Computed values

Fe₄MnSc in F-43m, Os on the Fe site, on 1 of 16 sublattice sites by r2SCAN → substitution energy -0.50 eV
Ru₂SrBaO₈ in R-3 by r2SCAN → electron mass (in the ab plane) 11 m_e
ordered Ba₀.₇₅Sr₀.₂₅O in Pm-3m by r2SCAN → electron density of states mass 1.2 m_e, effective density of conduction states at 300 K 3.3e+19 per cm³, distance to the next conduction band 0.00 eV, hole mass 1.0 m_e, hole density of states mass 4.0 m_e, effective density of valence states at 300 K 2e+20 per cm³
ZnTi₄ in I4/mmm, -1.2% (100) biaxial strain by r2SCAN → lowest optical phonon at the zone centre (negative if imaginary) 124.0 cm⁻¹
In₄As₂PSb in I-4, +1% (001) biaxial strain by r²SCAN+D4 → volume 29.3 Å³ per atom
CuHfMg₁₄ in Amm2 by r2SCAN → volume 21.4 Å³ per atom
Nb₃I₇Br in Cm by r²SCAN+rVV10 → energy above hull 17 meV/atom, cohesive energy 3.61 eV/atom, density 5.97 g/cm³, formation energy with spin-orbit coupling -0.685 eV/atom
rhombohedral Ba₂NF (0001) grown on orthorhombic BaB₂Se₆ (001) by r²SCAN+rVV10 → work of separation 0.59 J/m², shortest distance across 2.52 Å, interface dipole -1.02 eV
Y5CuW8O32 in C2 by r2SCAN → field gradient Vzz (Cu) 2.94 ×10²¹ V/m², field gradient's asymmetry (Cu) 0.58, quadrupole coupling size (Cu) 15.6 MHz, highest NQR line (Cu) 8.24 MHz
Pd₅Fe₄ in I4/mmm by r²SCAN, with independent particles → film's extinction coefficient k at 193 nm 1.68, film's refractive index n at 193 nm 1.07
RuMg₂₃Y₆ in Fm-3m by r2SCAN → interband ε2 (3 eV) 8.1, interband ε2 (5 eV) 2.7
In₅PtZr in P4/mmm, Pd on the Pt site, on 1 of 4 sublattice sites by PBEsol → substitution energy 0.04 eV
NbP2Se6 in P1 by r²SCAN+rVV10 and HSE06 (remark: signs depend on the cell's orientation) → piezoelectric strain coefficient (d11) 0.6 pC/N, piezoelectric strain coefficient (d12) -0.7 pC/N, piezoelectric strain coefficient (d13) -0.8 pC/N, piezoelectric strain coefficient (d14) -4.2 pC/N, piezoelectric strain coefficient (d15) 0.9 pC/N, piezoelectric strain coefficient (d16) -9.7 pC/N
USbSe in P4/nmm by r²SCAN+rVV10 → states at Fermi level with spin-orbit coupling 0.51 per eV per atom
MgAlInPbO6 in R3 by PBE0 → theoretical smallest direct gap 3.811 eV
NiP4O11 in P21/c, neutral O vacancy, site 4e at 0.25 0.07 0.13, O-rich by r²SCAN+U → defect formation energy 3.78 eV